First-principles data

| Compound | Space group | Method | Result |
|---|---|---|---|
| monoclinic Ti2ZrSnS8 | P2/m, no. 10 | rev-vdW-DF2 | cell volume (12 atoms) 251.3 Å³; volume per atom 20.94 Å³ |
| RhTeI | C2/m | r2SCAN+rVV10 | cell volume 334.9 Å³; number of atoms in the cell 12 |
| Cs2MnP2O7 | Pnma | r2SCAN+U | cell volume (Z = 4) 875.0 Å³ |
| monoclinic FePtNi | C2, no. 5 | EAM (force field) | cell volume 143.2 Å³; number of formula units Z 4 |
| tetragonal Mg3TiNi4 | P4/mmm, no. 123 | PBEsol | cell volume 109.2 Å³; number of atoms in the cell 8 |
| Zr2InAl | I-4m2 | PET-OMat-S (machine-learned potential) | cell volume 169.6 Å³; number of formula units Z 2 |
| Cr2IrB2 | P4/mbm | PBEsol | cell volume (Z = 2) 97.20 Å³ |
| rhombohedral SrCdNBr | R-3m, no. 166 | LDA | cell volume (hexagonal axes, 24 atoms) 475.6 Å³ |
| NASICON-type RbZr2(AsO4)3 | - | r²SCAN | cell volume (hexagonal axes) 1782 Å³; number of formula units Z 6 |
| rhombohedral BiPdZr8As3Te8 | R-3m, no. 166 | r²SCAN | cell volume (hexagonal axes) 1630 Å³; number of atoms in the cell 63 |
| monoclinic ordered Cd2Ge0.5Si0.5O4 | P2/m, no. 10 | r²SCAN | cell volume 157.4 Å³; number of atoms in the cell 14; volume per atom 11.24 Å³ |
| triclinic Nb3V3Mo6Si4 | P1, no. 1 | HSE06 | cell volume 230.3 Å³; number of atoms in the cell 16 |